First-principles data

Within r2SCAN+SOC, electrons in AgHg2InTe4 (space group I-42m) (remark: The undoped crystal's own electrons and holes change the coefficient by 10 μV/K or more up to 10¹⁸ per cm³ at 300 K, up to 10¹⁸ at 600 K and up to 10¹⁹ at 900 K, and the second set's often at heavier doping and lower temperature too. Those values hang on the gap, and on giving electrons and holes the same relaxation time. r2SCAN usually makes a gap too narrow. HSE06 gives these bands a gap of 0.25 eV) is found to have a Seebeck coefficient at 300 K (doping 1e+18 per cm³) of -84 μV/K and a Seebeck coefficient at 300 K (doping 1e+19 per cm³) of -42 μV/K.
Eu2H2BrCl (space group P4mm) was studied in DFT-r2SCAN, where its electron effective mass equals 0.63 m_e.
Pt(001) on WO3(001) (monoclinic tungsten trioxide structure) was studied in r2SCAN+rVV10 with HSE06 band edges, where its electron barrier equals 0.28 eV.
B3 BeSe was studied in r2SCAN+SOC, where its valence split off energy equals 0.43 eV, its valence spin splitting equals 0.00 meV and its conduction spin splitting equals 0.00 meV.
Within DFT-HSE06, alpha-Ta$_{5}$Si$_{3}$ (space group I4/mcm, no. 140) is found to have a formation energy of -0.73 eV/atom. Measurements on Ta5Si3 (I4/mcm) find a formation enthalpy of -334.9 kJ/mol.
Within DFT-r2SCAN, RbNa2Np2O7 (space group I4/mmm) is found to have a nearest neighbours (Np–O) of 1.96 Å, a nearest neighbours (Na–O) of 2.29 Å and a nearest neighbours (Rb–O) of 3.04 Å.
Cu$_{2}$PbSe$_{2}$Te (space group Imm2, no. 44) was studied in DFT-PBEsol, where its volume equals 25.3 Å³/atom.
Within r2SCAN+rVV10, a film of NiSi(001) on Ca$_{4}$As$_{2}$O(001) is found to have a shortest distance across of 2.43 Å and an interface dipole of 2.03 eV.
Ti$_{3}$C$_{2}$N (space group Immm, no. 71) was studied in DFT-r2SCAN, where its calculated band gap equals 0.00 eV.
Al$_{2}$S$_{3}$ (space group R$\bar{3}$c, no. 167) was studied in strained cells' stresses (r2SCAN), where its longitudinal modulus, as AMSET was given it equals 186 GPa.
Ca$_{2}$ScTaO$_{6}$ (space group I4/m, no. 87) was studied in DFT-PBEsol, where its lowest optical phonon at the zone centre (negative if imaginary) equals -151.2 cm⁻¹, its mean electronic relative permittivity equals 4.765, its long-wavelength refractive index (mean over directions) equals 2.183 and its birefringence (extraordinary less ordinary index) equals 0.036.
CrGeSe$_{3}$ (space group R$\bar{3}$, no. 148) was studied in r2SCAN+rVV10, where its shear modulus equals 22.7 GPa, its Young's modulus equals 56.8 GPa, its Poisson ratio equals 0.25, its density equals 5.34 g/cm³, its hydrostatic bulk modulus equals 29.8 GPa and its universal anisotropy index equals 4.9.
Within SevenNet-0 (machine-learned potential), SrLaN (space group P4/nmm, no. 129) (remark: doubtful: it relaxed to a cell whose proportions differ from the given one's by over 8%; without LO-TO splitting) is found to have a highest zone-center phonon of 336 cm-1.
Within DFT-r2SCAN, the (110) facet of Hf$_{3}$GeO$_{8}$ (space group P$\bar{4}$3m, no. 215) (outermost layer 2 O, subsurface 2 Hf, from the bulk band edges) is found to have a surface ionization energy of 7.09 eV.
Within DFT-r2SCAN, Ba3Pd2Ge4 (space group C2/m) is found to have a plasma frequency of 3.00 eV, a rms Fermi velocity of 4.96 ×10⁵ m/s, a resistivity times mean free path of 31.2 ×10⁻¹⁶ Ω m², a lowest plasma frequency of 0.86 eV, a highest plasma frequency of 4.02 eV and a resistivity times mean free path along best axis of 16.8 ×10⁻¹⁶ Ω m².
P63/mmc Zr(0001) on Fm-3m Li2O(111) was studied in r2SCAN+rVV10 (remark: this method failed a lab check: work of separation), where its work of separation equals 0.900 J/m².